DFT results

r²SCAN+U+rVV10 gives orthorhombic TiOI [Pmmn] a quadrupole coupling size (O) of 1.38 MHz, a highest NQR line (O) of 0.384 MHz, a field gradient Vzz (I) of -16.8 ×10²¹ V/m², a field gradient's asymmetry (I) of 0.30, a quadrupole coupling size (I) of 279 MHz and a highest NQR line (I) of 82.2 MHz. r2SCAN meta-GGA gives cubic Hf$_{3}$Sc [Pm$\bar{3}$m] a density of 10.61 g/cm³, an energy above competing phases of 112 meV/atom, a cohesive energy of 5.67 eV/atom and a states at Fermi level of 1.61 per eV per atom. r2SCAN meta-GGA gives LaPdSn2 [P21/m] an electrons per atom (filled shells, La 5d) of 2.1, a band centre from the Fermi level (filled shells, La 5d) of -2.17 eV, an electrons per atom (filled shells, La 4f) of 0.2, a band centre from the Fermi level (filled shells, La 4f) of -1.47 eV, an electrons per atom (filled shells, Pd 4d) of 9.3 and a band centre from the Fermi level (filled shells, Pd 4d) of -3.56 eV. r2SCAN meta-GGA gives a (101)-oriented orthorhombic CuSrP$_{3}$ surface [P2$_{1}$2$_{1}$2$_{1}$] a surface energy of 0.6 J/m². BEEF-vdW predicts that monoclinic InHg$_{2}$Ag$_{2}$AsSe$_{6}$ [Cm] has a volume of 30 Å³ per atom. r2SCAN meta-GGA predicts that monoclinic Sc$_{2}$Te$_{3}$ (scandium(III) telluride) [C2/c] (at 2 GPa) has a lowest optical phonon at the zone centre (negative if imaginary) of 46.41 cm⁻¹. r²SCAN with HSE06 band edges predicts that wurtz-kesterite SnZnLi$_{2}$Se$_{4}$ has a p type limit above valence band of 0.57 eV and a n type limit below conduction band of 0.72 eV. r2SCAN meta-GGA predicts that tetragonal Rh$_{4}$Fe$_{3}$Si [I4/mmm] has a formation energy of -0.4 eV per atom.